DFT results

MgNiGa₄O₈ (R3m) | r²SCAN+U and HSE06 | highest electromechanical coupling k² in the thickness-shear mode: 0.9 % | thin-film piezo coefficient e31f (max.): 0.32 C/m² | maximum thin-film energy harvesting figure of merit: 1.1 GPa
RbK₂Cu₃Sb₂ (R-3m) | r²SCAN+rVV10 | conduction-band effective mass: 0.39 m₀
SrSiN₂ (P2₁/c), strontium self-interstitial, in the growth that favours it most | r²SCAN with HSE06 band edges (remark: further charges may be stable) | defect formation energy at mid-gap: 4.84 eV
Os₃Ta gate on a-HfO₂ | r2SCAN (remark: a learned potential made the glass; this method failed a lab check: effective work function on HfO₂) | effective work function: 4.127 eV
SnBi (Fmmm) | r²SCAN+rVV10 | DOS(E_F) (with SOC): 0.49 per eV per atom
BaAuSn₃ (I4mm) | PBEsol + spin-orbit coupling | electrical resistivity along the a axis at room temperature: 15 μΩ-cm | c-axis resistivity at room temperature: 77 μΩ-cm
ZnInSbTe (P3m1) | r2SCAN | net magnetic moment μ: 0.00 μB/atom
Ti₁₂.₂Ta₁₁.₆Zr₇.₅O₆₈.₆ glass | r²SCAN+rVV10 (remark: a learned potential made the glass) | mean Born effective charge (BEC) on oxygen atoms: -2.57 e | mean Born effective charge (BEC) on tantalum atoms: 6.27 e | mean Born effective charge (BEC) on titanium atoms: 5.03 e | mean Born effective charge (BEC) on zirconium atoms: 5.45 e
Na₄CdO₃ (Cc) | r2SCAN | shear elastic modulus: 21 GPa | modulus of elasticity: 56 GPa
TlAgFeBr4 (I-4) | HSE06 | max. abs. magnetic moment per Fe atom (within atomic spheres): 3.57 Bohr magnetons
ScMgPdPt (F-43m) | r2SCAN | imaginary part of the interband dielectric function at 3 eV: 7.2 | imaginary part of the interband dielectric function at 5 eV: 8.4
Y₈AsP₃Te₃ (R-3m) | r²SCAN+rVV10 | DOS at E_F: 0.44 per eV per atom